r2SCAN predicts that Fe4Al3 in I4/mmm has a shear modulus of 75.4 GPa, a Young's modulus of 192 GPa, a Poisson ratio of 0.27, a density of 5.67 g/cm³, a hydrostatic bulk modulus of 142 GPa and a universal anisotropy index of 1.9.
PBEsol predicts that TlMnAsI6(11-20) surface in P312 (14.6 Å film) has a surface ionization energy of 5.48 eV.